DFT results

YN (P$\bar{6}$m2, No. 187)
functional: PET-MAD-S 1.6 (machine-learned potential)
cell volume V (2 atoms): 29.39 Å³

Cd$_3$Hg$_2$S$_3$Se$_2$ (Imm2, No. 44)
functional: MACE-MPA-0 (machine-learned potential)
cell volume V: 563.5 Å³
number of formula units Z: 2

InSbTe3 (Immm)
functional: GGA-PBE
cell volume V: 638.4 Å³
number of atoms in the cell: 20
volume per atom: 31.92 Å³

SrI$_2$ (Pnma, No. 62)
functional: r2SCAN+rVV10
cell volume V (12 atoms): 550.2 Å³
volume per atom: 45.85 Å³

Sc$_5$Lu$_6$TlO$_{18}$ (Pc, No. 7)
functional: HSE
cell volume V (Z = 2): 736.8 Å³

In2TiF6 (P-3m1)
functional: PET-MAD-S 1.6 (machine-learned potential)
cell volume V (Z = 1): 144.0 Å³
volume per atom: 16.00 Å³

AlCaSi (P6$_3$/mmc, No. 194)
functional: r²SCAN
cell volume V: 265.0 Å³
number of atoms in the cell: 12

Y3Sc2InN6 (P2/m)
functional: PET-OMat-S+D3(BJ) (machine-learned potential)
cell volume V (12 atoms): 157.0 Å³
volume per atom: 13.08 Å³

InZnAgBa (R3m, No. 160)
functional: HSE
cell volume V (hexagonal axes, 12 atoms): 349.9 Å³

BiSbSe$_2$Te (P2$_1$/m, No. 11)
functional: PBEsol+D3(BJ)
cell volume V (Z = 2): 276.8 Å³

PbCoRuO$_6$ (P312, No. 149)
functional: HSE
remark: doubtful
cell volume V (Z = 1): 98.24 Å³

Sn$_2$FeY$_6$ (P$\bar{6}$2m, No. 189)
functional: PET-OMat-S (machine-learned potential)
cell volume V (9 atoms): 247.2 Å³

Mn2Fe3 (P4/mmm)
functional: r²SCAN
cell volume V (10 atoms): 128.0 Å³
volume per atom: 12.80 Å³

ZnBaOS (P6$_3$mc, No. 186)
functional: r²SCAN
cell volume V (Z = 2): 171.8 Å³

B1 NbC
functional: GGA-PBEsol
cell volume V (Z = 4): 88.12 Å³
volume per atom: 11.01 Å³

ordered Sc$_{0.8}$In$_{0.2}$N (I4/mmm, No. 139)
functional: SevenNet-l3i5 (machine-learned potential)
cell volume V (20 atoms): 236.9 Å³